At the r2SCAN level, Fe4YB in P6/mmm shows a hyperbolic spectral bandwidth Δ(ħω) of 0.00 eV and an interband ε2 averaged over 800–2500 nm of 38.
At the r2SCAN+U level, α-MnTe2O5 shows a vibrational contribution to the free energy at 50 K of 60 meV per atom, a vibrational contribution to the free energy at 100 K of 58 meV per atom, a vibrational contribution to the free energy at 200 K of 45 meV per atom, a vibrational contribution to the free energy at 298 K of 25 meV per atom, a vibrational contribution to the free energy at 600 K of -75 meV per atom and a vibrational contribution to the free energy at 1000 K of -263 meV per atom.
At the r2SCAN level, In2Mg3Sr2 in C2/m shows a shear modulus of 18.4 GPa, a tensile modulus of 46.6 GPa, a Poisson coefficient of 0.26, a density ρ of 3.81 g/cm³, a bulk modulus B of 32.3 GPa and a universal anisotropy of 1.0.
At the r2SCAN+rVV10 shifted to the HSE06 gap level, InSb2S4Cl in C2/m shows a refractive index n for 589 nm light polarised at 7° to the c axis of 2.95, a refractive index at 589 nm nearly parallel to a* of 3.63 and a refractive index n along [010] at λ = 589 nm of 3.69.